- Ti2CuAu2 (C2/m): r2SCAN energy above hull 44 meV/atom, cohesive energy 4.36 eV/atom, states at Fermi level 0.51 per eV per atom, unenhanced Sommerfeld coefficient 6.00 mJ/(mol K²), density 11.56 g/cm³, formation energy with spin-orbit coupling -0.367 eV/atom
- TlCrMo₂O₈ (Pnma, no. 62): r2SCAN+U isochoric heat capacity (50 K) 59 J/(mol K), isochoric heat capacity (100 K) 116 J/(mol K), isochoric heat capacity (200 K) 187 J/(mol K), isochoric heat capacity (298 K) 224 J/(mol K), isochoric heat capacity (600 K) 272 J/(mol K), isochoric heat capacity (1000 K) 288 J/(mol K)